DFT results

orthorhombic InZnEu (Imm2) / DFT-r2SCAN (remark: another spin order may be lower) / total magnetic moment: 7.16 μB per formula unit
cubic Pd₃Gd (Pm3̄m) / DFT-HSE06 / magnetic moment: 7.1 μB/formula unit
orthorhombic SrSiO₃ (Cmcm) / r2SCAN+rVV10 / total magnetic moment: 0.00 μB per formula unit
tetragonal Mo₂LuLiO₈ (I4̄m2) / r2SCANh / net moment per formula unit: 0.00 μB
trigonal NiCr₅Te₆ (P3̄m1) / DFT (LDA) (remark: another spin order may be lower) / net moment: 13.50 μB per formula unit
tetragonal Pd₃Ca₃H₂ (P4/mmm) / DFT-r2SCAN / net moment: 0.00 μB per formula unit
orthorhombic Mn₈Sr₃B₆ (Fmmm) / DFT-PBE (remark: another spin order may be lower) / total spin moment: 16.3 μB/formula unit
trigonal Ni₅GdH₃ (P31m) / DFT-r2SCAN / total spin moment: 0.00 μB per formula unit
orthorhombic Pd₉Si₂ (Pnma) / DFT-r2SCAN / net magnetic moment: 0.00 μB/formula unit
hexagonal HgRbAs (P6₃/mmc) / DFT-r2SCAN / net magnetic moment: 0.00 μB/formula unit
CoCu (P-3m1) / DFT (LDA) (remark: other calculations of this phase find no net moment) / net moment: 1.56 μB/formula unit
hexagonal FeGe / DFT (LDA) (remark: other calculations of this phase find no net moment) / net moment: 1.19 μB/formula unit
triclinic TcZn₁₆Si₁₅O₄₈ (P1) / PBE0 (remark: the magnetic order is undecided) / net magnetic moment: 3.00 μB per formula unit
cubic Fe₄RuHf (F4̄3m) / DFT-HSE06 (remark: another spin order may be lower) / magnetic moment per formula unit: 12.05 μB
tetragonal NbMnCsSe₄ (I4̄) / DFT-r2SCAN / magnetic moment per formula unit: 0.00 μB
rhombohedral SnCa₃Te₄ (R3̄m) / r2SCAN+rVV10 / total spin moment: 0.00 μB/formula unit
rhombohedral CdNiMn₂Sb₂ (R3m) / DFT-PBEsol (remark: another spin order may be lower) / net moment: 7.43 μB per formula unit
Nb4V2Si5 (Ibam) / DFT-r2SCAN / magnetic moment: 0.00 μB/formula unit
tetragonal Rh₂KP₂ (I4/mmm) / DFT (LDA) / magnetic moment per formula unit: 0.00 μB
NaBaTaReO6 (F-43m) / DFT-r2SCAN / total magnetic moment per formula unit: 0.00 μB
tetragonal ZnPt₂Ni (P4/mmm) / DFT-PBE / net moment: 0.91 μB/formula unit
cubic PtBaGe (P2₁3) / DFT-PBE / net moment: 0.00 μB/formula unit
orthorhombic Ir₂CoMoV₂Si₃ (Amm2) / DFT-PBEsol (remark: another spin order may be lower) / magnetic moment: 1.90 μB per formula unit
trigonal Ag₃O (P3̄1m) / DFT-r2SCAN / net moment: 0.00 μB per formula unit